DFT results

Calculations on In5NP2As2 (R3m) with PBEsol yield a unit cell volume (hexagonal axes) of 730.9 Å³ and a number of formula units Z of 3. Calculations on SrTiO3 (strontium titanium oxide) (R3m) with AM05 yield a unit cell volume (hexagonal axes) of 178.7 Å³, a number of formula units Z of 3 and a volume per atom of 11.91 Å³. With r²SCAN, we obtain for Ge9Si (I-4) a unit cell volume of 450.6 Å³ and a number of formula units Z of 2. Calculations on intermetallic Co2CuAgAl4 (C222) with PBEsol yield a unit cell volume of 206.0 Å³ and a number of atoms in the cell of 16.